First-principles data

At the r2SCAN+rVV10 level, trigonal Ti3O [P-31c] shows a total spin moment of 0.00 μB per formula unit.

At the r2SCAN+U+rVV10 level, AgPbMn2Cl8 [P-1] shows a net moment of 9.0 μB/formula unit.

At the r²SCAN level, rhombohedral Sr3ZnRhO6 [R-3c] (remark: the magnetic order is undecided) shows a net magnetic moment of 1.00 μB/formula unit.

At the GGA-PBEsol level, Sc4HfN5 [Immm] shows a magnetic moment of 0.00 μB per formula unit.